Within PBEsol+DMFT, Ba2CuO3 (No. 71) (-1.5% biaxial strain in the (001) plane) is found to have a linear specific heat coefficient γ of 2.052 mJ/(mol K²).

Within PBEsol+DMFT, Mn3Fe2Ni2 (Imm2) (at 15 GPa) is found to have a linear specific heat coefficient γ of 39.557 mJ/(mol K²).